Within r2SCAN with the gap of HSE06, with independent particles, ordered AgIn<sub>0.5</sub>Al<sub>0.5</sub>Te<sub>2</sub> (space group No. 82) (gap: HSE06, wavelength: 248, period: 100, width: 30, height: 150) is found to have a film's refractive index n at 248 nm of 2.78 and a film's extinction coefficient k at 248 nm of 2.07.